RbNaNb2Se4 (P-3m1) by r2SCAN+rVV10 => largest principal effective mass of holes 0.79 m₀, energy separation to the next band at the valence band maximum 0.82 eV, smallest separation ΔE$_{min}$ to the next band for near-edge hole states 0.53 eV, depth of the highest opposite-spin valence state below the valence band maximum 0.00 eV